crystal	symmetry	theory	ρ_calc [g/cm^3]	E_compound − E_competing phases [meV/atom]	cohesive energy per atom [eV atom⁻¹]	total density of states (TDOS) at E_F [per eV per atom]
Ga2Co15Y2	R-3m, rhombohedral	r²SCAN	8.15	71	4.55	0.66